Simulation summary

Task: estimate the PBEsol+DMFT result for molybdenum mononitride (space group Pnma).
Answer: largest long-lived d-shell local moment in the paramagnetic state 0.077 μ_B, maximum equal-time d-shell moment 1.653 μ_B and quasiparticle mass enhancement 1/Z 1.120

Q: What does HSE06 give for Ca3SbP (space group Pnma)?
A: The calculated minimum direct band gap is 1.74 eV, the calculated E_gap with SO coupling is 1.66 eV and the calculated lowest direct bandgap including spin-orbit interaction is 1.66 eV.

Q: What does r2SCAN+rVV10 give for Fm-3m Ag(100) on I4/mmm Ba2SnO4(001)?
A: The shortest distance across the interface is 2.55 Å and the interface dipole is 2.16 eV.

Q: What does r2SCAN give for Y5ScSe6 (space group C2/m)?
A: The unscreened plasma energy of the conduction electrons is 5.61 eV, the smallest eigenvalue of the unscreened plasma frequency tensor is 5.44 eV, the energy of the lowest plasmon mode is 2.74 eV, the width of the transparency window above the plasmon is 0.00 eV, the plasmonic quality factor −ε_1/ε_2 at 633 nm is 2.1 and the percentage of solar radiation absorbed by an opaque slab is 31 %.

Q: What does r2SCAN give for CaMoN3 (space group C2/m)?
A: The n-type DOS effective mass is 5.9 m_0, the conduction-band effective DOS at 300 K is 3.6e+20 per cm³, the ΔE to next CB is 0.63 eV, the effective mass of holes is 2.6 m_0, the hole DOS effective mass is 12 m_0 and the effective density of states in the valence band at 300 K is 9.9e+20 per cm³.

Task: estimate the r2SCAN+rVV10 result for a neutral Ag monovacancy (VAg) in KAg2SbS4 (space group I-42m) (Ag-rich chemical potentials).
Answer: unrelaxed E_form 0.59 eV

Task: estimate the r2SCAN+U+rVV10 shifted to the HSE06 gap result for Rb4FeSbCl12 (space group P4/mmm).
Answer: n_o(589 nm) 1.98 and refractive index along the c axis at 589 nm 2.04

Task: estimate the r2SCAN+rVV10 result for LuCuO2 (01-12) (space group R-3m) (against: GaAs).
Answer: surface ionization energy (IE) calculated with a semilocal XC functional 4.86 eV and surface semi-local DFT electron affinity (EA) 2.20 eV